We ran r2SCAN on rhombohedral BaCa2Sn2Zn2 (space group R-3m) and found that its electric field gradient (EFG) V_zz at tin nuclei is -12.3 ×10²¹ V/m² and its EFG asymmetry parameter η at the Sn site is 0.00.
When monoclinic CoP2O6 (cobalt metaphosphate) (space group C2/c) is calculated with r²SCAN+U, the spacing between the uppermost valence band and the next one of like spin is 0.00 eV.